Calculated properties

Q: What does DFT-r2SCAN give for Cu₃NaSe₄Ti (P4̄3m)?
A: The volume of the unit cell is 201.2 Å³ and the number of atoms in the cell is 9.

Task: estimate the r2SCAN+rVV10 result for AgBa₂Pt₃Sb₄ (P4̄m2).
Answer: volume of the unit cell 244.9 Å³ and number of atoms in the cell 10